Calculated properties

Crystal, Symmetry, Theory, Bulk modulus [GPa], observed
BaCoS2O8, #2, r2SCAN+U, 54, -
TaNb2Te6, C2/m, r2SCAN+rVV10, 42, -
GaOs3Zr2, #194, LDA, 252, -
Mn10Co3N13, #12, r²SCAN, 240, -
InPd14Te, #123, r²SCAN, 170, -
SI2O6, C2/c, r2SCAN+rVV10, 38, -
Sn3SrTe4, #65, r2SCAN+rVV10, 44, -
HfSnBr6, #12, PET-OMat-S+D3(BJ) (machine-learned potential), 17, -
strontianite (SrCO3), -, MS2, 64, "bulk modulus 58 GPa (strontianite, isothermal, pressure derivative assumed 4, DAC compression)"
BaTiN2, P4/nmm, r2SCAN+rVV10, 117, -
AlLa2Si3, #44, r²SCAN, 80, -
Pd3SrP, #129, r²SCAN, 108, -